Calculated properties

Al3CuY3Si2 (P31m, #157), Ga_Al defect, 1 in every 9 substituted | r²SCAN | substitution energy 0.04 eV
ZnBeGe2N4 (I-4, #82), Sn_Ge defect (site 2 of 2), 1 in every 10 substituted | MACE-MPA-0 (machine-learned potential) | substitution energy 0.91 eV
RhMo3Nb4 (Pmmm, #47), Hf_Nb defect (next to 4 Mo and 4 Rh), 1 in every 16 substituted | HSE | substitution energy -0.40 eV
CrAu12In3 (P4/mmm), Cd substituting for In (site 1 of 2), 1 in 6 | SOGGA (remark: doubtful: it includes the strain energy of another functional's geometry) | substitution energy -0.03 eV